With r2SCAN meta-GGA, we obtain for pyrochlore Sm2Ru2O7 a Curie–Weiss temperature excluding 4f moments of -490 K.
With r2SCAN meta-GGA, we obtain for double perovskite Ba2TmRuO6 a Curie–Weiss temperature excluding 4f moments of -277 K.